Computed values

Cs2NaRhI6 (Fm-3m) by r²SCAN+rVV10 => mean atomic volume 38.7 Å3/atom
Ti2PBi (#194) by MS2 => mean atomic volume 18.5 Å3/atom
TaTeS (#11) by r²SCAN+rVV10 => mean atomic volume 24.5 Å3/atom
Cu3Nb2O8 (#2) by r²SCAN+rVV10 => mean atomic volume 11.3 Å3/atom